[HISS] InGaMgO4 [R3m, no. 160]: cell volume (hexagonal axes) = 239.1 Å³, number of formula units Z = 3
[DFT (r2SCAN)] ScGaAl2As4 [C2/m, no. 12]: volume of the conventional unit cell = 305.8 Å³, number of atoms in the cell = 16
[DFT (r2SCAN)] CsWN2 [Fd-3m, no. 227]: cell volume V = 663.4 Å³, number of atoms in the cell = 32, volume per atom = 20.73 Å³
[DFT-PBEsol] CoAg3Zn4 [P4/mmm]: cell volume (Z = 1) = 113.5 Å³, volume per atom = 14.18 Å³
[DFT (r2SCAN)] Sr2Ho3Ir4Si10 [P4/mbm]: volume of the conventional unit cell = 701.9 Å³, number of formula units Z = 2, volume per atom = 18.47 Å³
[r2SCAN+rVV10] In6P3SbAs2 [P31m, no. 157]: cell volume = 332.9 Å³, number of atoms in the cell = 12
[DFT (r2SCAN)] MnAlSb2O6 [P1, no. 1]: unit-cell volume (10 atoms) = 152.7 Å³, volume per atom = 15.27 Å³
[HSEsol] Zn2SiS4 [C2221, no. 20]: cell volume = 570.6 Å³, number of atoms in the cell = 28, volume per atom = 20.38 Å³